First-principles data

formula & space group & method & Curie Weiss temperature [K] \\
\hline
monoclinic strontium vanadium oxide Sr4V4O11 & Pm & r2SCAN+U & 135 \\
trigonal CrSnSbO6 & P-31c & r2SCAN+U & -20 \\
monoclinic thallium silver palladium bromide TlAg2PdBr8 & P2/m & r2SCAN meta-GGA & 72 \\
triclinic CuZn4(TeO3)4Cl2 & P-1 & r2SCAN+U & -2.4 \\